Calculated properties

Task: estimate the optB86b-vdW result for MnFeNi2Ge2 in P-6m2 (2 + 2 superlattice).
Answer: magnetization M 0.81 μB/atom

Task: estimate the r²SCAN result for MgNi2Sb in Fm-3m.
Answer: density 7.67 g/cc, energy relative to competing phases 127 meV per atom, atomisation energy per atom 3.59 eV/atom and total density of states (TDOS) at E_F 0.39 per eV per atom

Q: What does GGA-PBE give for orthorhombic Ti3SiO8 in Cmmm, No. 65?
A: The ΔE_f is -2.89 eV/atom.

Q: What does r2SCAN+rVV10 give for orthorhombic Cs2GeCl4 in Cmcm, No. 63 (spin-restricted)?
A: The density is 3.36 g/cc and the atomisation energy per atom is 3.35 eV/atom.